Calculated properties

Ti3Si2 (P63/mmc)
functional: PBEsol, harmonic, at constant volume
PBEsol harmonic phonon heat capacity CV at 298 K: 107.5 J/(mol K)

Hf₂CN (R3̄m)
functional: PBEsol, harmonic, at constant volume
PBEsol harmonic phonon heat capacity CV at 298 K: 76.8 J/(mol K)